First-principles data

r2SCAN run on YPt2Pd3 (space group R-3m) finished: ΔE_f = -0.63 eV per atom
r2SCAN run on Cr3 Rh4 Ru1 (space group I4/mmm) finished: mean Bader atomic volume of chromium = 10.2 Å³, mean Bader atomic volume of ruthenium = 14.7 Å³, mean Bader atomic volume of rhodium = 15.9 Å³
r2SCAN run on ZrVAg (space group P4/nmm) finished: Zr 4d PDOS per atom integrated over occupied states = 3.2, occupied Zr 4d band center relative to the Fermi level = -1.58 eV, V 3d PDOS per atom integrated over occupied states = 3.9, occupied V 3d band center relative to the Fermi level = -1.54 eV, Ag 4d PDOS per atom integrated over occupied states = 9.8, occupied Ag 4d band center relative to the Fermi level = -4.99 eV
r2SCAN run on Os1 Ru1 Ti2 (space group Fm-3m) finished: bulk elastic modulus = 247 GPa
r2SCAN run on manganese(II) sulfide (MnS) (space group Amm2) finished: mean Bader atomic volume of manganese = 12.8 Å³, mean Bader atomic volume of sulfur = 29.2 Å³
r2SCAN with HSE06 band edges run on β-La₂WO₆ (space group P2₁2₁2₁), F dopant on an O site, site 4a at 0.03 0.94 0.07, in the growth that favours it most (remark: further charges may be stable) finished: formation energy in the +1 charge state with the Fermi level at the valence band maximum = -3.35 eV
r2SCAN+U run on Sr2NiAsO6 (space group Fm-3m) finished: reflectivity (450 nm) = 7 %, reflectivity (550 nm) = 7 %, reflectivity (633 nm) = 5 %, reflectivity (650 nm) = 4 %
r2SCAN run on F6 Ir1 Li1 (space group R-3), Ca dopant on a Li site, 1 in 4 (remark: doubtful) finished: cell parameter a = 5.068 Å
r2SCAN run on Cu3 La2 (space group Cmcm) finished: bulk elastic modulus = 57 GPa
r2SCAN+rVV10 run on Ba1 Sb1 Sr1 (space group F-43m) finished: interband part of Im ε(ω) at a photon energy of 3 eV = 9.2, interband part of Im ε(ω) at a photon energy of 5 eV = 5.7
r2SCAN run on (110) In1 N1 Tb3 surface (space group Pm-3m), terminated by a half-occupied layer of Tb over TbInN finished: outward shift δz of outer Tb atoms with respect to mid-slab = -0.28 Å
r2SCAN run on Eu1 Mn1 S3 Tl1 (space group P2₁/m) finished: thallium electric field gradient (V_zz) = 5.61 ×10²¹ V/m², EFG asymmetry (Tl) = 0.14, europium electric field gradient (V_zz) = -3.26 ×10²¹ V/m², EFG asymmetry (Eu) = 0.67, absolute value of eQV_zz/h at the europium nucleus = 71.3 MHz, highest NQR transition frequency for Eu = 19.9 MHz